First-principles data

Compound	Space group	Method	Result
P1 Pt1 Si1	Pbca	r2SCAN + spin-orbit coupling	valence-band spin splitting 0.00 meV; valence-band spin-splitting strength α$_v$ 0.00 eV Å; magnitude of the conduction-band spin splitting 0.00 meV; conduction-band spin-splitting coefficient α 0.00 eV Å
Li1 Rb1 S3 Zr1	Cmcm	r2SCAN + spin-orbit coupling	valence-band spin splitting 0.00 meV; valence-band spin-splitting strength α$_v$ 0.00 eV Å; magnitude of the conduction-band spin splitting 0.00 meV; conduction-band spin-splitting coefficient α 0.00 eV Å
As1 P4 Y1	P2$_1$/m	r2SCAN + spin-orbit coupling	valence-band spin splitting 0.00 meV; valence-band spin-splitting strength α$_v$ 0.00 eV Å; magnitude of the conduction-band spin splitting 0.00 meV; conduction-band spin-splitting coefficient α 0.00 eV Å
CdZnIn4O8	R3m	r2SCAN + spin-orbit coupling	valence-band spin splitting 0.00 meV; magnitude of the conduction-band spin splitting 0.00 meV
In2 O4 Zn1	Pnma	r2SCAN + spin-orbit coupling	valence-band spin splitting 0.00 meV; valence-band spin-splitting strength α$_v$ 0.00 eV Å; magnitude of the conduction-band spin splitting 0.00 meV; conduction-band spin-splitting coefficient α 0.00 eV Å
La2 O21 S6	P-1	r2SCAN + spin-orbit coupling	valence-band spin splitting 0.00 meV; valence-band spin-splitting strength α$_v$ 0.00 eV Å; magnitude of the conduction-band spin splitting 0.00 meV; conduction-band spin-splitting coefficient α 0.00 eV Å
As1 Rb1 Se2	C2/c	r2SCAN + spin-orbit coupling	valence-band spin splitting 0.00 meV; valence-band spin-splitting strength α$_v$ 0.00 eV Å; magnitude of the conduction-band spin splitting 0.00 meV; conduction-band spin-splitting coefficient α 0.00 eV Å
SrSO4	Pnma	r2SCAN + spin-orbit coupling	valence-band spin splitting 0.00 meV; valence-band spin-splitting strength α$_v$ 0.00 eV Å; magnitude of the conduction-band spin splitting 0.00 meV; conduction-band spin-splitting coefficient α 0.00 eV Å